PET-MAD-S 1.6 (machine-learned potential) predicts that Hg2SeTe in No. 166 has a unit cell volume (hexagonal axes) of 313.6 Å³ and a number of formula units Z of 3.

HISS gives Ti2Cd in No. 139 a cell volume V (6 atoms) of 108.5 Å³.

r2SCAN predicts that NaSb3O8 in No. 14 has a cell volume V (Z = 2) of 285.4 Å³.

r2SCAN predicts that CsCuSe in No. 194 has a cell volume (6 atoms) of 170.8 Å³.

TM predicts that Cs2PdH2 in I4/mmm has a volume of the conventional unit cell (10 atoms) of 254.1 Å³.

PBEsol gives Zn7Sn3 in No. 12 a unit cell volume (Z = 2) of 372.6 Å³.

HSE06 gives SrPdTeO6 in P312 a unit-cell volume (Z = 1) of 125.7 Å³ and a volume per atom of 13.97 Å³.

PBEsol predicts that HfBi in No. 194 has a unit cell volume of 203.8 Å³ and a number of formula units Z of 4.

r2SCAN+rVV10 predicts that Sr9Bi3N2 in No. 164 has a unit-cell volume (14 atoms) of 437.5 Å³.

MACE-MPA-0 (machine-learned potential) predicts that TiZr2SiO8 in No. 12 has a unit cell volume of 269.5 Å³ and a number of formula units Z of 2.

MACE-MPA-0 (machine-learned potential) predicts that Sr2Ca2Mg2Sb2AsP in No. 8 has a cell volume of 574.2 Å³ and a number of atoms in the cell of 20.

r2SCAN gives pseudobrookite-type Ti3O5 a unit cell volume of 369.3 Å³ and a number of atoms in the cell of 32.

r2SCAN gives Ag2PdAl in No. 4 a volume of the conventional unit cell of 1271 Å³ and a number of formula units Z of 20.

r2SCAN predicts that layered alpha-LiAlO2 has a volume of the unit cell (hexagonal axes, Z = 3) of 95.88 Å³.

rVV10 predicts that FeBr4 in No. 121 has a cell volume (Z = 2) of 298.4 Å³.

PET-MAD-S 1.6+D3(BJ) (machine-learned potential) predicts that CuAlSe2 in No. 5 has a unit cell volume (8 atoms) of 169.5 Å³.

r2SCAN predicts that MgHfF6 in No. 12 (remark: doubtful: the cell's symmetry or starting geometry may have kept it from a lower structure) has a unit cell volume (16 atoms) of 251.2 Å³.

MS2 gives CaMn2O4 in Pbcm a unit cell volume (28 atoms) of 303.8 Å³.

r2SCAN-L predicts that ZrNbMo in No. 107 has a unit cell volume of 112.6 Å³, a number of atoms in the cell of 6 and a volume per atom of 18.77 Å³.

r2SCAN gives BaSr5In2Ga2Sn4 in No. 5 a cell volume V of 934.0 Å³ and a number of formula units Z of 2.

PET-OMAD-S (machine-learned potential) predicts that YAgSe2 in No. 12 has a volume of the conventional unit cell (Z = 4) of 399.4 Å³ and a volume per atom of 24.96 Å³.

r2SCAN+rVV10 predicts that AgHgOBr in No. 51 has a conventional cell volume of 348.5 Å³ and a number of formula units Z of 4.

r2SCAN gives ZnIn2GeN4 in P-4 a conventional cell volume (40 atoms) of 534.8 Å³.

r2SCAN gives PtB in No. 141 a volume of the unit cell of 174.5 Å³, a number of formula units Z of 8 and a volume per atom of 10.90 Å³.

GFN1-xTB (tight binding) predicts that InAl2P3 in No. 156 has a cell volume V of 138.6 Å³ and a number of atoms in the cell of 6.

r2SCAN+U gives Ba3Al2UO8 in P-3m1 a unit cell volume (Z = 1) of 227.4 Å³.

PBEsol gives Ti2NbCu12 in No. 87 a unit-cell volume (Z = 2) of 369.7 Å³ and a volume per atom of 12.32 Å³.

PBE predicts that CsPt2Se3 in R-3m has a cell volume V (hexagonal axes, Z = 6) of 1081 Å³.

r2SCAN gives Y2RuO6 in No. 14 a conventional cell volume (Z = 4) of 446.8 Å³.

r2SCAN gives SrHfP2O8 in No. 12 a unit cell volume of 332.7 Å³ and a number of atoms in the cell of 24.

r2SCAN predicts that Mn3Fe3Co2Ni4 in Pmm2 has a unit cell volume (Z = 1) of 143.3 Å³ and a volume per atom of 11.94 Å³.

MACE-MPA-0 (machine-learned potential) predicts that MgY2Ag in No. 123 has a unit cell volume (Z = 1) of 103.3 Å³ and a volume per atom of 25.82 Å³.